Simulation summary

[r2SCAN+rVV10] AlGa4Sb5 in R3m: Pugh's ductility index (B/G) = 1.64, longitudinal elastic wave velocity (v_l) = 4.38 km s⁻¹, transverse elastic wave velocity v_t = 2.54 km s⁻¹, mean sound speed = 2.82 km s⁻¹, Debye temperature = 274 K, κ_ph,min = 0.56 W m⁻¹ K⁻¹